Simulation summary

r2SCAN run on Sm₂Cd₇(0001) slab [P3̄m1, No. 164] (remark: on (0001), C next to Cd, O to Cd and Sm) finished: r2SCAN CO₂(g) dissociative chemisorption barrier = 0.683 eV, r2SCAN CO₂* dissociation barrier = 0.76 eV, r2SCAN transition-state energy for CO₂ dissociation = 0.68 eV, r2SCAN energy of CO₂ fragments coadsorbed on neighboring sites = 0.44 eV